Computed values

compound, symmetry, case, theory, wire-grid polarizer extinction ratio at 365 nm [dB], optical transmission through the wire-grid polarizer (WGP) at 365 nm [%]
As1 Sc4 Se4, "I4/m, no. 87", -, "Meep, on r2SCAN", 17.3, 70
Ir1 O4 V1, "I4₁md, no. 109", "gap: HSE06, wavelength: 365, period: 100, width: 30, height: 150", "Meep, on r2SCAN+U", 12.5, 72